Computed values

1. Hf12In3Bi [P4/mmm]: r2SCAN permittivity at 633 nm (ε1) -5.3, permittivity at 633 nm (ε2) 21
2. VWB2 [Amm2]: r2SCAN permittivity at 633 nm (ε1) -0.63, permittivity at 633 nm (ε2) 21
3. RhAu4 [I4/m, no. 87]: r2SCAN permittivity at 633 nm (ε1) -7.2, permittivity at 633 nm (ε2) 32
4. MgNiZn4 [Pmma, no. 51]: r2SCAN permittivity at 633 nm (ε1) -3.9, permittivity at 633 nm (ε2) 24
5. La2RhIrB2N2 [P-4m2]: r2SCAN permittivity at 633 nm (ε1) 10, permittivity at 633 nm (ε2) 13
6. Rh4Pt4Sb [I4/mmm, no. 139]: r2SCAN permittivity at 633 nm (ε1) -14, permittivity at 633 nm (ε2) 27
7. tetragonal Mn2NiGa [I-4m2]: r2SCAN permittivity at 633 nm (ε1) 5.0, permittivity at 633 nm (ε2) 23
8. LaYNi2P2 [P-3m1, no. 164]: r2SCAN permittivity at 633 nm (ε1) 3.5, permittivity at 633 nm (ε2) 11